First-principles data

Calculations on PtAl2 (P-3m1, trigonal) with PBEsol yield a unit cell volume (Z = 1) of 45.78 Å³.
With r2SCAN, we obtain for MgTaOsAl (F-43m, cubic) a unit cell volume of 247.5 Å³ and a number of formula units Z of 4.
With r2SCAN+U, we obtain for CoFeReO6 (P4_2nm, tetragonal) a unit cell volume of 192.4 Å³ and a number of atoms in the cell of 18.
Calculations on GaScO3 (P3m1, trigonal) with MACE-MPA-0+D3(BJ) (machine-learned potential) yield a unit cell volume of 59.46 Å³ and a number of atoms in the cell of 5.
With r2SCAN, we obtain for LaZrSn (I4/mmm) a unit cell volume (Z = 4) of 352.7 Å³.
With PBEsol, we obtain for Ni4CuAl5 (P4/mmm) a unit cell volume (Z = 1) of 119.5 Å³ and a volume per atom of 11.95 Å³.
Calculations on A-site-ordered perovskite HoCu3Fe4O12 (Im-3, cubic) with r2SCAN yield a unit cell volume of 384.8 Å³, a number of formula units Z of 2 and a volume per atom of 9.620 Å³.
With r2SCAN+D3(BJ), we obtain for HfTe3 (Cmcm) a unit cell volume of 469.6 Å³, a number of atoms in the cell of 16 and a volume per atom of 29.35 Å³.
Calculations on MoAs2 (C2/m) with PET-OMAD-S (machine-learned potential) yield a unit cell volume of 198.4 Å³ and a number of formula units Z of 4.
Calculations on Ba3SnTe5 (P6_3, hexagonal) with r2SCAN+rVV10 yield a unit cell volume of 686.0 Å³ and a number of formula units Z of 2.
With r2SCAN, we obtain for LiCoFeO3 (C2, monoclinic) a unit cell volume of 209.0 Å³ and a number of atoms in the cell of 24.
With r2SCAN, we obtain for ZrTcSb (I4/mmm) a unit cell volume of 246.1 Å³ and a number of atoms in the cell of 12.
Calculations on Cs3CuNiO5 (C2/m, monoclinic) with r2SCAN yield a unit cell volume (Z = 4) of 938.4 Å³.
Calculations on In (R-3m, rhombohedral) with MACE-MPA-0 (machine-learned potential) yield a unit cell volume (hexagonal axes) of 1268 Å³ and a number of atoms in the cell of 36.
With r2SCAN+D3(BJ), we obtain for Al4N3P (P-6m2, hexagonal) a unit cell volume of 143.9 Å³ and a number of formula units Z of 1.
Calculations on NbCrGe (P3m1, trigonal) with PBEsol yield a unit cell volume of 46.05 Å³, a number of atoms in the cell of 3 and a volume per atom of 15.35 Å³.
With r2SCAN, we obtain for Mo4Pd3Pt (Fmm2, orthorhombic) a unit cell volume (32 atoms) of 482.0 Å³ and a volume per atom of 15.06 Å³.
With r2SCAN, we obtain for NaHf2RuAu2 (P4/mmm, tetragonal) a unit cell volume of 115.0 Å³, a number of formula units Z of 1 and a volume per atom of 19.16 Å³.
With r2SCAN, we obtain for rock salt SrPo a unit cell volume of 322.5 Å³ and a number of atoms in the cell of 8.
Calculations on GaAsSe3 (P3m1) with r2SCAN+rVV10 yield a unit cell volume of 243.8 Å³ and a number of atoms in the cell of 10.
Calculations on beta-Co with PET-OMat-S (machine-learned potential) yield a unit cell volume of 43.47 Å³ and a number of atoms in the cell of 4.
With PBEsol, we obtain for TiTaMo6 (Amm2, orthorhombic) a unit cell volume of 248.4 Å³ and a number of formula units Z of 2.
Calculations on rhodochrosite (MnCO3) with PBE yield a unit cell volume (hexagonal axes) of 316.8 Å³ and a number of formula units Z of 6.
Calculations on CuGaPb2 (I4/mcm, tetragonal) with r2SCAN yield a unit cell volume of 738.2 Å³ and a number of atoms in the cell of 32.
Calculations on Ti2Co3GeSi3 (Amm2) with PBE yield a unit cell volume of 237.6 Å³ and a number of atoms in the cell of 18.
With r2SCAN, we obtain for V2WAl (P4/mmm, tetragonal) a unit cell volume (4 atoms) of 58.28 Å³ and a volume per atom of 14.57 Å³.
With PBEsol, we obtain for MgCdSn2P4 (I-4, tetragonal) a unit cell volume of 399.0 Å³ and a number of formula units Z of 2.
With r2SCAN, we obtain for Cs3GdLu2O6 (P6_3/mcm, hexagonal) a unit cell volume (Z = 2) of 434.6 Å³.
Calculations on LaAsS (Pnma, orthorhombic) with r2SCAN yield a unit cell volume of 288.2 Å³ and a number of atoms in the cell of 12.
With HSE06, we obtain for AlTaO4 (P-42_1m, tetragonal) a unit cell volume (12 atoms) of 123.4 Å³.
With SevenNet-l3i5 (machine-learned potential), we obtain for Nb2Te (C2/m) a unit cell volume (Z = 8) of 513.3 Å³.
With GFN1-xTB (tight binding), we obtain for InGa3As4 (Amm2, orthorhombic) a unit cell volume of 389.2 Å³, a number of formula units Z of 2 and a volume per atom of 24.33 Å³.